First-principles data

r2SCAN+rVV10 run on Hg(PF6)Br (No. 1) finished: E_above_hull = 0.0 meV/atom, atomization energy per atom = 3.50 eV/atom, volumetric mass density = 5.12 g/cm³, heat of formation with spin-orbit effects included = -2.266 eV/atom